DFT results

[r2SCAN+U] RbTl₂CeCl₆ [P2₁/c, no. 14]: unit-cell volume (Z = 2) = 687.6 Å³
[PET-OMat (a learned potential that was trained on PBE), at its own relaxed structure and not DFT's] cubic vanadium nitride: unit-cell volume (Z = 4) = 70.24 Å³, volume per atom = 8.780 Å³
[r²SCAN] GeIrO₃ [R3̄, no. 148]: unit-cell volume (hexagonal axes) = 441.6 Å³, number of atoms in the cell = 30, volume per atom = 14.72 Å³
[r²SCAN] Ti₂IrCo₅ [Amm2, no. 38]: unit-cell volume = 188.5 Å³, number of formula units Z = 2